r2SCAN gives Li2PdO2 (Immm, no. 71) (remark: without LO-TO splitting) a highest Γ-point phonon frequency of 623 1/cm.

r2SCAN+U predicts that Ba2CaCr2F14 (P2/c, no. 13) has a net magnetization of 0.16 T.